{"compound": "Br2HfS2", "space_group": "C2/m", "method": "r2SCAN+D4", "crystallographic density Dx [g/cm^3]": 5.05, "energy above the convex hull of competing phases [meV per atom]": 21}
{"compound": "Ag2PbZrS2Se2", "space_group": "C2", "method": "DFT (r2SCAN)", "polycrystalline transverse sound velocity [km s⁻¹]": 1.027, "Debye characteristic temperature from elastic data [K]": 116.3}
{"compound": "AlCa3Zn", "space_group": "Cmcm", "method": "DFT (r2SCAN)", "worst-axis resistivity scaling figure of merit ρ0 × λ [×10⁻¹⁶ Ω m²]": 19.5}
{"compound": "BaCCl2N2Sr", "space_group": "Cm", "method": "DFT (r2SCAN)", "cell volume per atom [Å3/atom]": 23}
{"compound": "Ag2BiLaO2Se2", "space_group": "P4mm", "system": "electron carriers", "method": "HSE06 with spin–orbit coupling", "peak τ-scaled power factor σS²/τ at room temperature [×10¹⁰ W/(m K² s)]": 2.3, "peak τ-scaled power factor σS²/τ at 600 K [×10¹⁰ W/(m K² s)]": 6.4, "peak τ-scaled power factor σS²/τ at 900 K [×10¹⁰ W/(m K² s)]": 11}
{"compound": "amorphous 51.5Al2O3–33.3MgO–15.2SiO2 (mol%)", "method": "r2SCAN+rVV10", "remark": "a learned potential made the glass; this method failed its lab check; its conductivities tend to be low", "diffuson thermal conductivity (Allen-Feldman) at room temperature [W m-1 K-1]": 1.42, "α(300 K) [mm²/s]": 0.581}
{"compound": "MnFeCo3PtNi2", "space_group": "P2/m", "method": "hybrid DFT (HSE06)", "magnetic moment per atom [μB per atom]": 1.8}
{"compound": "a-SiO1.479N0.347", "method": "r2SCAN+rVV10", "remark": "a learned potential made the glass; this method failed its lab check; its conductivities tend to be low", "Allen–Feldman κ at 100 K [W m-1 K-1]": 0.447, "Allen–Feldman κ at 150 K [W m-1 K-1]": 0.657, "Allen–Feldman κ at 200 K [W m-1 K-1]": 0.808, "Allen–Feldman κ at 250 K [W m-1 K-1]": 0.919, "Allen–Feldman κ at 400 K [W m-1 K-1]": 1.12, "Allen–Feldman κ at 500 K [W m-1 K-1]": 1.19}